DFT results

SiBr₂Cl [C2/m]; HSE06+D3; theoretical minimum direct band gap: 5.449 eV
KTlAu₄Nb₂S₈ [Pm]; PBEsol; mean atomic volume: 26.0 Å³ per atom
GaAlCr2O6 [R3], at 600 K; r2SCAN+U; phonon thermal conductivity: 8.1 W m⁻¹ K⁻¹; isotopically pure lattice thermal conductivity: 8.2 W m⁻¹ K⁻¹; lattice contribution to the thermal conductivity with 100 nm grains: 5.6 W m⁻¹ K⁻¹; lattice thermal diffusivity: 2.0 mm²/s; constant-volume volumetric heat capacity ρc_v: 3.97 MJ/(m³ K); anharmonic linewidth/frequency (heat-capacity-weighted, %): 2.1
SrMnF6 [R-3m]; r2SCAN+U; elastic shear modulus: 28.3 GPa; modulus of elasticity in tension: 74.5 GPa; Poisson's ratio ν: 0.32; crystal density: 4.30 g/cc; bulk modulus under hydrostatic loading: 67.7 GPa; universal elastic anisotropy index: 0.60 [measured: density 4.43 g/cm³ (BaGeF6 type, powder, X-ray density)]
HfZr₂SiO₈ [P4̄2m], constrained to the HfZr₂TiO₈ lattice; PBEsol (remark: without LO-TO splitting); highest Γ-point phonon frequency: 780 1/cm
half-Heusler VCoSn [F-43m]; HSE06; theoretical minimum vertical gap between the valence and conduction bands: 1.81 eV
BaCaZr₂O₆ [Cmmm]; r2SCAN shifted to the HSE06 gap; n_a(589 nm): 2.06; refractive index for 589 nm light polarised parallel to the b-axis: 2.04; index of refraction along c at a wavelength of 589 nm: 2.06
La₂AgZn [Fm3̄m]; r2SCAN; average QTAIM atomic volume of La: 25.4 Å^3; average QTAIM atomic volume of Ag: 30.3 Å^3; average QTAIM atomic volume of Zn: 28.0 Å^3